HSE06 hybrid DFT gives LiN3 (R-3m) a calculated smallest direct gap of 5.686 eV.
r2SCAN with HSE06 band edges gives Pm_{Pb} in Pb2(BO3)Br (P321, trigonal) a zero phonon line (hole capture at charge 0) of 3.59 eV, a relaxation energy (hole capture at charge 0) of 1.47 eV, a mean phonon energy (hole capture at charge 0) of 27 meV, a lower bound on the Huang Rhys factor (hole capture at charge 0) of 54.2, a classical barrier to nonradiative capture (hole capture at charge 0) of 0.77 eV and an emission peak if radiative (hole capture at charge 0) of 2.12 eV.
r2SCAN meta-GGA gives KBS2O8 (P4/ncc) (at 600 K) a median free path (heat carriers) of 3.1 nm, a median speed (heat carriers) of 2.6 km/s and a median lifetime (heat carriers) of 1.2 ps.
r2SCAN meta-GGA predicts that SmCo2Al8 intermetallic (Pbam, orthorhombic) has a volume of 16 Å³/atom.
r2SCAN meta-GGA predicts that gallium aluminum nitride (GaAl2N3) (P-3m1, trigonal) (+1% uniaxial strain along [11-20]) has a lattice constant a of 2.900 Å, a lattice constant c of 7.102 Å, a density of 5.287 g/cm³, a mean distance to the nearest neighbour of 2.030 Å, a shortest distance from Ga to its first shell of neighbours of 2.078 Å and a longest distance from Ga to its first shell of neighbours of 2.099 Å.
r2SCAN meta-GGA predicts that TaPt6Ag intermetallic (P4/mmm, tetragonal) has an interband ε2 (3 eV) of 19 and an interband ε2 (5 eV) of 7.2.
r2SCAN meta-GGA gives C_{O} in a-O-Hf-Si (16.7 at.% Hf and 16.7 at.% Si, balance O) (mean over sites, Fermi level at the valence band's top, against graphite and O2 molecules) (remark: the same calculation in HSE06 failed its lab check; a learned potential made the glass) a formation energy (charge +2) of 3.87 eV, a formation energy (charge +1) of 5.69 eV, a formation energy (charge 0) of 8.01 eV, a formation energy (charge -1) of 10.55 eV and a formation energy (charge -2) of 13.33 eV.
r2SCAN with HSE06 band edges gives K_{Ba} in Ba2ZnSi2O7 (C2/c, monoclinic) (remark: further charges may be stable) a unpaired electrons (charge 0) of 1 and a unpaired electrons (charge -1) of 0.00.
r2SCAN + SOC predicts that stannite-type copper cadmium tin sulfide (remark: The undoped crystal's own electrons and holes change the coefficient by 10 μV/K or more up to 10¹⁸ per cm³ at 300 K, up to 10¹⁹ at 600 K and up to 10²⁰ at 900 K, and the second set's often at heavier doping and lower temperature too. Those values, of which some even have their sign reversed, hang on the gap, and on giving electrons and holes the same relaxation time. r2SCAN usually makes a gap too narrow. HSE06 gives these bands a gap of 1.07 eV) has a undoped Seebeck coefficient (a, 300 K) of -346 μV/K, a undoped Seebeck coefficient (a, 600 K) of -148 μV/K, a undoped Seebeck coefficient (a, 900 K) of -91 μV/K, a undoped Seebeck coefficient (c, 300 K) of -383 μV/K, a undoped Seebeck coefficient (c, 600 K) of -184 μV/K and a undoped Seebeck coefficient (c, 900 K) of -129 μV/K.
optB88-vdW predicts that indium tin antimonide (InSn4Sb7) (P-3m1, trigonal) has a net magnetic moment of 0.0 μB/atom.
PBEsol + SOC gives iridium monoboride (Cmcm, orthorhombic) a plasma energy (a) of 3.8 eV, a plasma energy (b) of 2.9 eV and a plasma energy (c) of 3.4 eV.
r2SCAN with HSE06 band edges predicts that Mg_{La} in rhombohedral lanthanum oxyfluoride (remark: further charges may be stable) has a zero phonon line (electron capture at charge 0) of 4.60 eV, a relaxation energy (electron capture at charge 0) of 1.59 eV, a mean phonon energy (electron capture at charge 0) of 43 meV, a lower bound on the Huang Rhys factor (electron capture at charge 0) of 37.1, a classical barrier to nonradiative capture (electron capture at charge 0) of 1.42 eV and an emission peak if radiative (electron capture at charge 0) of 3.01 eV.
r2SCAN+rVV10 gives Rb2TiCl5F (I4mm, tetragonal) an electron mass (in the ab plane) of 2.2 m_e and an electron mass (along c) of 40 m_e.
r2SCAN meta-GGA predicts that lanthanum zirconium sulfide (La2ZrS5) (Pnma, orthorhombic) has a mean on site force constant (La) of 119 N/m, a mean on site force constant (Zr) of 174 N/m and a mean on site force constant (S) of 109 N/m.
r2SCAN+rVV10 with HSE06 band edges predicts that As_{S} in Cs2Ba3Cu2Sb2S10 (C2/m, monoclinic) (site 8j at 0.06 0.14 0.74) (remark: further charges may be stable) has a transition level above valence band (+1/0) of 0.61 eV, a transition level below conduction band (+1/0) of 1.80 eV, a transition level above valence band (0/-1) of 1.29 eV and a transition level below conduction band (0/-1) of 1.12 eV.
SOGGA predicts that Hf5AgIn4 intermetallic (P4/mmm, tetragonal) has a density of states within about 0.2 eV of the Fermi level of 0.607 states/eV per atom.
HSE06 with r2SCAN's spin-orbit shift predicts that the 2D heterostructure BiTeCl/GaSe has a calculated lower sheet's gap of 2.98 eV.
r2SCAN meta-GGA predicts that K3PrDy2O6 (C2/m) has an electron mass (at 3° from [101]) of 0.67 m_e, an electron mass (along b) of 0.73 m_e and an electron mass (at 7° from [10−1]) of 0.79 m_e.
r2SCAN meta-GGA gives MgZn3W4O16 (P2) a field gradient Vzz (Mg) of 0.47 ×10²¹ V/m², a field gradient's asymmetry (Mg) of 0.53, a quadrupole coupling size (Mg) of 2.28 MHz and a highest NQR line (Mg) of 0.651 MHz.
r2SCAN meta-GGA predicts that a (101)-oriented surface of titanium nickel gallium antimonide (Ti2Ni2GaSb) (I-42d, tetragonal) (terminated by a half layer of Ni over TiSb, Ni and TiGa) has a filled surface states above valence top of 0.27 eV, an empty surface states below conduction bottom of 0.14 eV and a tensile surface stress averaged over directions of 1.8 N/m.
r2SCAN meta-GGA predicts that K2TaNb3O11 (P1) has a shear modulus of 69 GPa and a Young's modulus of 178 GPa.
DFT (PBEsol) gives ordered Cd0.6Mg0.4Se0.2Te0.8 (I-4m2, tetragonal) (at 4 GPa) (remark: without LO-TO splitting) a highest zone-center phonon frequency of 302 cm-1.
r2SCAN meta-GGA predicts that A15 Nb3Sn (Pm-3n) (remark: the magnetic order is undecided) has a net magnetic moment of 0.1 μB/atom.
r2SCAN shifted to the HSE06 gap gives Li4CaP2 (R-3m) a calculated onset above band gap of 1.23 eV, an onset of direct absorption at 10 per μm of 3.12 eV, a direct absorption at 589 nm of 0.00 per μm and an efficiency of an ideal solar cell 0.5 μm thick by direct absorption of 2.8 %.
r2SCAN meta-GGA gives YNb6Sn6 intermetallic (P6/mmm, hexagonal) an absorption of a small sphere in water (400 to 700 nm) of 14 μm²/μm³ and an absorption of a small sphere in water (700 to 1350 nm) of 4.7 μm²/μm³.
r2SCAN meta-GGA gives Rb2ScSi4O10F (I4/m, tetragonal) a highest phonon frequency of 1181 cm-1, a highest longitudinal phonon frequency at gamma of 1181 cm-1, a mean phonon frequency of 454 cm-1, a Debye temperature of the mean phonon frequency of 871 K, a widest phonon gap of 209 cm-1 and a zero point energy of 84.5 meV/atom.
r2SCAN+U shifted to the HSE06 gap predicts that lithium nickel tin oxide (Li2NiSn3O8) (R-3m, rhombohedral) has a refractive index at long wavelengths of 1.85, an electronic permittivity of 3.43, a refractive index at 589 nm of 1.89, a birefringence at long wavelengths of 0.020, a birefringence at 589 nm of 0.018 and a Abbe number of 38.
r2SCAN meta-GGA gives iron ruthenium phosphide (FeRuP4) (P2/m, monoclinic) a rms displacement along one axis at 298 K (Fe) of 0.049 Å, a rms displacement along one axis at 298 K (Ru) of 0.046 Å and a rms displacement along one axis at 298 K (P) of 0.057 Å.
r2SCAN+rVV10 predicts that C12H20N12Na2NiO18 (P-1, triclinic) has a bulk modulus of 34 GPa.
HSE06 hybrid DFT predicts that Al3N2P (P3m1) has a volume of 13 Å³/atom.
MACE-MPA-0 (machine-learned potential) gives MgPtPdSn intermetallic (Pmmm, orthorhombic) a lowest optical phonon at the zone centre (negative if imaginary) of 51.92 cm⁻¹.
DFT (PBEsol) gives Sb substituting for Cd (site 4 of 4) in Cd4Zn3Te7 (Imm2) (1 in 8) (remark: doubtful: the moment doesn't fit the electron count, so bands are partly filled on this k-mesh) a net spin moment of the cell of 0.779 μB and a largest spin moment on one atom of 0.260 μB.